| crystal | space group | theory | lowest zone-centre optic mode frequency (negative when imaginary) [cm-1] |
|---|---|---|---|
| MgPb3S4 | R-3m | PBEsol | 41.06 |